r2SCAN+rVV10 gives LiMgScBr6 (lithium magnesium scandium bromide) (P-31c) a conduction-band effective mass parallel to the ab plane of 3.9 m0 and an effective electron mass in the c direction of 44 m0.